Simulation summary

r2SCAN run on intermetallic W8Mn (I4/mmm) finished: Fermi-level DOS including spin-orbit effects = 0.51 per eV per atom, cohesion energy calculated with SO coupling = 7.03 eV per atom